DFT results

InTe (P63/mmc), elements: metals by r2SCAN+rVV10 -> energy cost of the most favourable interchange of two atoms of different species 3.09 eV
Sn3Sb8 (R-3m) by r2SCAN+rVV10 -> atomic volume 30 Å3/atom
Pd4BiAs (C2/c) by HSE -> bandgap calculated with spin–orbit coupling (SOC) 0.00 eV
Ca3Au (Pnma) by r²SCAN -> C44 4.4 GPa, C55 17.6 GPa, C66 14.8 GPa